First-principles data

MACE-MPA-0 (machine-learned potential) gives SrGeN2O8 (C2/m) a frequency of the lowest Γ-point optical mode (negative values denote imaginary frequencies) of -313.2 cm-1. r2SCAN gives the Ti-In compound Ti2In5 (P4/mbm) an avg. spin mag. moment per Ti (own + induced) of 0.81 Bohr magnetons. PBEsol gives Ca2IrRhN2 (calcium iridium rhodium nitride) (Pmmm) (remark: without LO-TO splitting) a highest Γ-point phonon frequency of 899 cm-1. HSE06+BSE predicts that KBrF2 (P6_3/mmc) has a lowest direct exciton binding energy of 3.691 eV. HSE06 with spin–orbit coupling gives holes in Na3As-type Na3P a Seebeck coefficient (1e+18 cm⁻³ doping, 300 K) of 674 μV K⁻¹, a Seebeck coefficient (1e+19 cm⁻³ doping, 300 K) of 476 μV K⁻¹, a Seebeck coefficient (1e+20 cm⁻³ doping, 300 K) of 283 μV K⁻¹ and a Seebeck coefficient (1e+21 cm⁻³ doping, 300 K) of 110 μV K⁻¹. GAM gives Cu3CaGe4O12 (Im-3) a net spin moment of 0.15 μB/atom. r2SCAN predicts that HfSrGe2O7 (C2) has a magnitude of e²qQ/h at the Hf site of 1329 MHz, a highest ν_NQR(Hf) of 283 MHz, a principal component of the electric field gradient at the germanium site of 6.27 ×10²¹ V/m², a η of the EFG at Ge of 0.84, a magnitude of e²qQ/h at the Ge site of 29.7 MHz and a highest ν_NQR(Ge) of 4.66 MHz. r²SCAN+rVV10 predicts that In2SrTe2Se2 (Cccm) has an average electron effective mass of 0.52 m_0. r²SCAN+rVV10 with HSE06 band edges gives Mg on Zn's site in MgZnSe2 (Cm) (site 2a at 0.49 0 0.49, in the growth that favours it most) a defect formation energy at the valence band maximum (q = 0) of 0.04 eV. r2SCAN gives Y2Pd6As3 (yttrium palladium arsenide) (P-62m) a modulus of rigidity of 35.9 GPa, a Young's modulus of 98.4 GPa, a Poisson's coefficient ν of 0.37, a ρ of 8.60 g/cm³, a bulk modulus of 125 GPa and a universal anisotropy index A^U of 0.02. r2SCAN gives InNb2F11 (Ibam) (remark: has imaginary modes) a minimum phonon frequency (negative if imaginary) of -30 cm-1, an ω_max of 709 cm-1 and a highest LO phonon frequency at Γ of 709 cm-1. r²SCAN with HSE06 band edges gives P-site Ge in KSi2P3 (C2/c) (at (0.13, 0.19, 0.32), Wyckoff 8f) a zero-phonon line energy E_ZPL for capture of a hole by the defect with charge -1 of 0.98 eV, a reorganisation energy λ for hole capture by a centre of charge -1 of 0.32 eV, a mean phonon energy ħω for hole capture at q = -1 of 30 meV, a lower bound to the Huang-Rhys S factor for hole capture at a centre in charge state -1 of 11.0, a classical barrier for nonradiative hole capture in charge state -1 of 0.33 eV and a peak photon energy emitted if hole capture by the -1 charge state is radiative of 0.66 eV. r²SCAN+D4 predicts that a sheet of In2O (two layers, turned 180°, In over a deeper In) has a workfunction of 4.26 eV. r2SCAN gives the Ti-W-Ir compound TiW2Ir9 (P4/mmm) a cell volume per atom of 14.4 Å^3/atom. r²SCAN+U+rVV10 shifted to the HSE06 gap gives LiTi2Cl6 (lithium titanium chloride) (C2/m) a n (E ∥ b, λ = 589 nm) of 0.85, a refractive index at 589 nm at 24° to the c axis of 1.87 and a refractive index at 589 nm in a direction 25° from the a axis of 1.93. r²SCAN+U+rVV10 shifted to the HSE06 gap gives CsSnVBr6 (cesium tin vanadium bromide) (P312) a calculated optical absorption onset relative to Eg of 0.16 eV, a direct absorption onset at α = 10 μm⁻¹ of 1.23 eV, a direct optical absorption coefficient α at λ = 589 nm of 0.00 per μm and a theoretical maximum power conversion efficiency of a 0.5 μm thick solar cell from direct absorption of 14.1 %. vdW-DF2 gives a neutral vacant Co site in Rb2Co2NiS4 (rubidium cobalt nickel sulfide) (Fmmm) (36-atom host supercell, chemical potentials taken from the elemental phases) (remark: doubtful: it includes the strain energy of another functional's geometry) an E_f of 1.04 eV. a dielectric-dependent hybrid with spin–orbit coupling gives the BaHf0.25Ti0.75O3/BiScO3 heterojunction, (001) orientation, at the in-plane lattice constant of GdScO3 a valence band discontinuity ΔEv (positive if higher in BaHf0.25Ti0.75O3) of -0.946 eV, a calculated band gap Eg of BaHf0.25Ti0.75O3 of 3.479 eV and a calculated band gap Eg of BiScO3 of 3.573 eV. r2SCAN predicts that TaW2Mo3 (P4/mmm) has a modulus of rigidity of 129 GPa, a Young's modulus of 334 GPa, a Poisson's coefficient ν of 0.30, a ρ of 14.4 g/cm³, a bulk modulus of 278 GPa and a universal anisotropy index A^U of 0.17. r2SCAN gives the complex formed by P on the In site and In-site Zn in InP (indium phosphide) an E(0/+1) - E_VBM of 0.91 eV and an E(-1/0) - E_VBM of 1.11 eV. r2SCAN gives Ba3RuN3 (barium ruthenium nitride) (P6_3/m) a magnitude of e²qQ/h at the Ru site of 31.0 MHz, a highest ν_NQR(Ru) of 9.29 MHz, a principal component of the electric field gradient at the nitrogen site of 0.42 ×10²¹ V/m², a η of the EFG at N of 0.32, a magnitude of e²qQ/h at the N site of 0.207 MHz and a highest ν_NQR(N) of 0.172 MHz. r²SCAN with spin–orbit coupling gives mobile electrons in CdI2-type HfS2 (remark: The undoped crystal's own electrons and holes change the coefficient by 10 μV/K or more up to 10¹⁸ per cm³ at 900 K, and the second set's often at heavier doping and lower temperature too. Those values hang on the gap, and on giving electrons and holes the same relaxation time. r2SCAN usually makes a gap too narrow. HSE06 gives these bands a gap of 1.84 eV) a Seebeck coefficient (1e+18 cm⁻³ doping, 600 K) of -707 μV K⁻¹, a Seebeck coefficient (1e+19 cm⁻³ doping, 600 K) of -509 μV K⁻¹, a Seebeck coefficient (1e+20 cm⁻³ doping, 600 K) of -315 μV K⁻¹ and a Seebeck coefficient (1e+21 cm⁻³ doping, 600 K) of -140 μV K⁻¹. r2SCAN gives the Mössbauer signal from 119Sn nuclei in Ba-Ga-Sn compound BaGa2Sn4 (Cmmm) an average Mössbauer isomer shift (IS) referenced to CaSnO3 or SnO2 of 2.44 mm/s. HSE06 predicts that MnSnB2O6 (R-3) has an optical dielectric constant of 3.30, a refractive index n of 1.82, a refractive index anisotropy (Δn) of 0.109, a below-bandgap Fresnel reflectance of 0.084 and an αe of 10.5 Å³ per formula unit. When it is measured, the refractive index is 1.854 (tusionite, at 589 nm).